Ga2 Mg1 O6 Ti1 (R3) was studied in DFT-r2SCAN, where its powder SHG coefficient equals 4.31 pm/V, its maximum SHG coefficient d for parallel pump and harmonic polarizations equals 6.19 pm/V and its Miller coefficient equals 0.111 pm/V.

Within DFT-r2SCAN, Mo3 Na2 O16 Te3 (C2) is found to have a powder SHG coefficient of 6.34 pm/V, a maximum SHG coefficient d for parallel pump and harmonic polarizations of 9.79 pm/V and a Miller coefficient of 0.195 pm/V.

HfAuIn (F-43m) was studied in DFT-r2SCAN, where its powder SHG coefficient equals 180 pm/V, its maximum SHG coefficient d for parallel pump and harmonic polarizations equals 246 pm/V, its RI equals 4.34 and its Miller coefficient equals 0.032 pm/V.

Within DFT-r2SCAN, langasite-type strontium niobium gallium silicate is found to have a powder SHG coefficient of 0.63 pm/V, a maximum SHG coefficient d for parallel pump and harmonic polarizations of 0.91 pm/V and a Miller coefficient of 0.051 pm/V.

Ca1 F8 Zn3 (Cm) was studied in DFT-r2SCAN, where its powder SHG coefficient equals 0.15 pm/V, its maximum SHG coefficient d for parallel pump and harmonic polarizations equals 0.22 pm/V and its Miller coefficient equals 0.078 pm/V.

Within DFT-r2SCAN, AgGa5Se4S4 (P-42m) is found to have a powder SHG coefficient of 18.6 pm/V, a maximum SHG coefficient d for parallel pump and harmonic polarizations of 25.4 pm/V and a Miller coefficient of 0.126 pm/V.

Within DFT-r2SCAN, CdZn4Te5 (P3m1) is found to have a powder SHG coefficient of 30.1 pm/V, a maximum SHG coefficient d for parallel pump and harmonic polarizations of 66.6 pm/V and a Miller coefficient of 0.104 pm/V.

Within DFT-r2SCAN, Ag1 Sc1 Te2 (R3m) is found to have a powder SHG coefficient of 27.8 pm/V, a maximum SHG coefficient d for parallel pump and harmonic polarizations of 37.9 pm/V and a Miller coefficient of 0.030 pm/V.

Ag1 Ga1 O1 S1 (P21/c) was studied in DFT-r2SCAN, where its powder SHG coefficient equals 0.00 pm/V and its maximum SHG coefficient d for parallel pump and harmonic polarizations equals 0.00 pm/V.

MgHgZn2S4 (I-42m) was studied in DFT-r2SCAN, where its powder SHG coefficient equals 13.6 pm/V, its maximum SHG coefficient d for parallel pump and harmonic polarizations equals 18.5 pm/V and its Miller coefficient equals 0.147 pm/V.

SbO(AsO4) (P212121) was studied in DFT-r2SCAN, where its powder SHG coefficient equals 0.36 pm/V, its maximum SHG coefficient d for parallel pump and harmonic polarizations equals 0.49 pm/V and its Miller coefficient equals 0.037 pm/V.

Cs1 La1 O12 P4 (P21) was studied in DFT-r2SCAN, where its powder SHG coefficient equals 0.19 pm/V, its maximum SHG coefficient d for parallel pump and harmonic polarizations equals 0.38 pm/V and its Miller coefficient equals 0.065 pm/V.

Within DFT-r2SCAN, Ge1 K1 N1 O1 (Pca21) is found to have a powder SHG coefficient of 1.29 pm/V, a maximum SHG coefficient d for parallel pump and harmonic polarizations of 2.94 pm/V and a Miller coefficient of 0.099 pm/V.

Within DFT-r2SCAN, O7 Sb1 Sc3 (C2221) is found to have a powder SHG coefficient of 0.04 pm/V, a maximum SHG coefficient d for parallel pump and harmonic polarizations of 0.05 pm/V and a Miller coefficient of 0.001 pm/V.

Within DFT-r2SCAN, SrZnOS (strontium zinc oxysulfide) (Cmc21) is found to have a powder SHG coefficient of 1.00 pm/V, a maximum SHG coefficient d for parallel pump and harmonic polarizations of 2.24 pm/V and a Miller coefficient of 0.029 pm/V.